MoTiTe4 (P-6m2), neutral oxygen interstitial, simulation box of 24 atoms; rev-vdW-DF2; largest atomic shift in the host crystal 0.493 angstrom
Si2CGe (P3m1), neutral hydrogen interstitial, simulation box of 36 atoms; GGA-PBE; largest atomic shift in the host crystal 1.175 angstrom